Calculations on Co4Fe3Ge (P4/mmm) with the RPA on formation and cohesion (on r2SCAN's orbitals) (remark: from ferromagnetic hcp Co) yield an E_f (RPA) of -0.13 eV/atom.